DFT results

SevenNet-0 (machine-learned potential) run on ScH2F (P4/mmm) finished: conventional cell volume (4 atoms) = 63.23 Å³
DFT (r2SCAN) run on BaAg2Au4 (I4/mmm) finished: conventional cell volume (Z = 2) = 297.4 Å³, volume per atom = 21.24 Å³
r²SCAN+rVV10 run on CaAlGe (P-6m2) finished: conventional cell volume (3 atoms) = 67.77 Å³
DFT (PBEsol) run on Nb8CuNi3Ga12 (R-3m) finished: conventional cell volume (hexagonal axes) = 1036 Å³, number of atoms in the cell = 72
DFT (r2SCAN) run on TaCrNi6 (Pmm2) finished: conventional cell volume = 92.00 Å³, number of formula units Z = 1
DFT (r2SCAN) run on RhPtZn2 (Fm-3m) finished: conventional cell volume = 218.1 Å³, number of formula units Z = 4
MACE-MPA-0 (machine-learned potential) run on LaFeSi (P4/nmm) finished: conventional cell volume (6 atoms) = 117.2 Å³
PBEsol+D3 run on CaAlSiO4F (C2/c) finished: conventional cell volume = 340.3 Å³, number of formula units Z = 4, volume per atom = 10.63 Å³